Simulation summary

According to r²SCAN, ZrTaMo2 [Imm2, No. 44] has a unit cell volume of 140.9 Å³ and a number of formula units Z of 2.
At the r²SCAN level, Hf3Zn11 [Immm, No. 71] shows a unit cell volume of 433.7 Å³ and a number of formula units Z of 2.
At the MACE-MPA-0 (machine-learned potential) level, AgCu2LaBi2 [P-3m1, No. 164] shows a unit cell volume of 137.4 Å³ and a number of formula units Z of 1.
According to GGA-PBEsol, ordered Sr2Zn0.5Cd0.5Ge2OS6 [P-4, No. 81] has a unit cell volume of 551.8 Å³ and a number of atoms in the cell of 24.
According to r²SCAN, Tl2OsCl2F4 [C2/m, No. 12] has a unit cell volume of 404.8 Å³ and a number of formula units Z of 2.
According to TM, NbWSbP [Imm2, No. 44] has a unit cell volume (Z = 2) of 140.2 Å³ and a volume per atom of 17.52 Å³.
According to r²SCAN, antimony trioxide [Fd-3m, No. 227] has a unit cell volume (80 atoms) of 1442 Å³.
At the r2SCAN+rVV10 level, Rb2SeO3 [P-3m1, No. 164] shows a unit cell volume (12 atoms) of 252.2 Å³.
According to r²SCAN, ZrW2O6 [P4_2/mnm, No. 136] has a unit cell volume of 210.6 Å³, a number of formula units Z of 2 and a volume per atom of 11.70 Å³.
At the LAK level, Zr3NiIrPdAl3 [P-6, No. 174] shows a unit cell volume (Z = 1) of 157.3 Å³.
According to r²SCAN, Y2ScCu3 [P4/mmm] has a unit cell volume of 116.6 Å³ and a number of formula units Z of 1.
At the MACE-MPA-0 (machine-learned potential) level, ruthenium aluminide [P2/m, No. 10] shows a unit cell volume of 27.26 Å³, a number of atoms in the cell of 2 and a volume per atom of 13.63 Å³.
At the r²SCAN level, Ta15Co [Cmmm, No. 65] shows a unit cell volume (Z = 2) of 560.8 Å³.
According to GGA-PBEsol, FrRb2VTe4 [I-42m, No. 121] has a unit cell volume of 677.8 Å³ and a number of atoms in the cell of 16.
According to HSE, Zr2AuGa [Pmmm, No. 47] has a unit cell volume of 76.37 Å³ and a number of formula units Z of 1.
According to HSE, WMn2Ga [Fm-3m, No. 225] has a unit cell volume (Z = 4) of 239.3 Å³ and a volume per atom of 14.95 Å³.
At the DFT-LDA level, Ta4Ti2C3 [P3m1, No. 156] shows a unit cell volume of 117.2 Å³ and a number of atoms in the cell of 9.
At the r2SCAN+rVV10 level, AgGaCl5 [C2/c, No. 15] shows a unit cell volume (28 atoms) of 745.6 Å³.
At the r²SCAN level, Tm2MgTiO6 [P2_1/c, No. 14] shows a unit cell volume (20 atoms) of 218.8 Å³.
According to DFT-LDA, NbRh2Al [P4/mmm, No. 123] has a unit cell volume (Z = 1) of 55.83 Å³.
At the BEEF-vdW level, gold difluoride [Cmce, No. 64] (remark: doubtful: it relaxed to a cell whose proportions differ from the given one's by over 8%) shows a unit cell volume of 217.2 Å³ and a number of formula units Z of 4.
According to HSEsol, ceria (CeO2) [Fm-3m, No. 225] has a unit cell volume of 153.7 Å³, a number of formula units Z of 4 and a volume per atom of 12.81 Å³.
According to GGA-PBE, tetragonal copper(I) tetraiodomercurate(II) has a unit cell volume of 489.3 Å³, a number of atoms in the cell of 14 and a volume per atom of 34.95 Å³.
According to PET-OMat (a learned potential that was trained on PBE), at its own relaxed structure and not DFT's, GdRh2 [Fd-3m, No. 227] has a unit cell volume (24 atoms) of 434.4 Å³.
At the GGA-PBEsol level, FeNi2 [P2/m, No. 10] shows a unit cell volume of 64.02 Å³ and a number of formula units Z of 2.
According to r²SCAN, YIn6HfO12 [R-3, No. 148] has a unit cell volume (hexagonal axes) of 816.6 Å³ and a number of formula units Z of 3.
According to mBEEF, Hf2W3Pt [R-3m] has a unit cell volume (hexagonal axes, Z = 3) of 310.7 Å³.
At the rigid-ion Morse (force field) level, magnesium aluminate [R3m, No. 160] shows a unit cell volume (hexagonal axes, Z = 6) of 389.7 Å³.
According to r²SCAN, LaFeCoB2 [I-4m2, No. 119] has a unit cell volume of 133.9 Å³ and a number of formula units Z of 2.
At the r²SCAN level, Pr2HfS5 [Pnma, No. 62] shows a unit cell volume of 695.4 Å³, a number of atoms in the cell of 32 and a volume per atom of 21.73 Å³.
According to GFN1-xTB (tight binding), Si4Ge3C [Pm, No. 6] has a unit cell volume of 157.9 Å³ and a number of atoms in the cell of 8.
At the HSEsol level, HfCuIn [P6_3mc, No. 186] shows a unit cell volume (6 atoms) of 109.1 Å³.